{"compound": "HfO2", "space_group": "#164", "method": "LDA", "unit cell volume [Å³]": 40.39, "number of atoms in the cell": 3, "volume per atom [Å³]": 13.46}
{"compound": "InAlSe2S", "space_group": "#9", "method": "r2SCAN+rVV10", "cell volume V (40 atoms) [Å³]": 1010}
{"compound": "Ba4Ru3O10", "space_group": "#64", "method": "revTPSS", "cell volume (68 atoms) [Å³]": 998.2}
{"compound": "In4GaAs5", "space_group": "#44", "method": "PBEsol", "volume of the conventional unit cell [Å³]": 540.4, "number of atoms in the cell": 20, "volume per atom [Å³]": 27.02}
{"compound": "Sn2Ge3C", "space_group": "#44", "method": "HSE06", "conventional cell volume [Å³]": 263.7, "number of atoms in the cell": 12, "volume per atom [Å³]": 21.98}
{"compound": "Mg4Rh3Ni", "space_group": "#166", "method": "revTPSS", "volume of the conventional unit cell (hexagonal axes) [Å³]": 347.3, "number of formula units Z": 3}
{"compound": "Nb2WTiO8", "space_group": "#65", "method": "PET-OMAD-S (machine-learned potential)", "volume of the conventional unit cell (24 atoms) [Å³]": 269.7}
{"compound": "NaO", "space_group": "#187", "method": "PBEsol", "volume of the unit cell [Å³]": 50.59, "number of atoms in the cell": 4}
{"compound": "Sn3Ge8Si3", "space_group": "Cm", "method": "GFN1-xTB (tight binding)", "unit cell volume (28 atoms) [Å³]": 706.4}
{"compound": "BiSeBr", "space_group": "#62", "method": "PET-OMAD-S (machine-learned potential)", "remark": "doubtful: it relaxed to a cell whose proportions differ from the given one's by over 8%", "volume of the conventional unit cell (Z = 4) [Å³]": 359.2, "volume per atom [Å³]": 29.93}
{"compound": "Y2Se3", "space_group": "#148", "method": "PBEsol", "unit cell volume (hexagonal axes, Z = 6) [Å³]": 865.0}
{"compound": "Cd3Zn2Se2Te3", "space_group": "#44", "method": "PBEsol", "unit cell volume [Å³]": 581.3, "number of formula units Z": 2}
{"compound": "FeB-type TiSi", "method": "PET-OMAD-S (machine-learned potential)", "cell volume [Å³]": 116.0, "number of atoms in the cell": 8, "volume per atom [Å³]": 14.51}
{"compound": "Ge7SiC4", "space_group": "#156", "method": "SCAN", "cell volume (12 atoms) [Å³]": 182.7, "volume per atom [Å³]": 15.22}
{"compound": "NiPdSi2", "space_group": "#4", "method": "r2SCAN", "cell volume V [Å³]": 101.7, "number of formula units Z": 2, "volume per atom [Å³]": 12.72}
{"compound": "Ti4PdHg", "space_group": "#123", "method": "SevenNet-l3i5 (machine-learned potential)", "unit cell volume [Å³]": 103.2, "number of atoms in the cell": 6}
{"compound": "NaNdO2", "space_group": "#141", "method": "PBEsol+U", "remark": "not the ground state; doubtful: the cell isn't fully relaxed", "volume of the conventional unit cell (16 atoms) [Å³]": 237.2}
{"compound": "inverse spinel CoGa2O4", "space_group": "#74", "method": "optB88-vdW", "cell volume [Å³]": 293.2, "number of atoms in the cell": 28}
{"compound": "Mg2Cd5Se7", "space_group": "#160", "method": "PBEsol", "unit cell volume (hexagonal axes, Z = 3) [Å³]": 1157}
{"compound": "LaOI", "space_group": "#129", "method": "HSE06+D3", "cell volume V (6 atoms) [Å³]": 148.0}
{"compound": "Ba3Dy4O9", "space_group": "#143", "method": "r2SCAN", "unit cell volume [Å³]": 1096, "number of formula units Z": 4}
{"compound": "SnBiBr", "space_group": "P3m1", "method": "LDA", "cell volume (Z = 1) [Å³]": 95.14}
{"compound": "Cs3Ir2Br9", "space_group": "#194", "method": "r2SCAN", "cell volume V (28 atoms) [Å³]": 961.5}
{"compound": "MgCd2ZnO4", "space_group": "#6", "method": "LDA", "unit cell volume [Å³]": 108.1, "number of atoms in the cell": 8}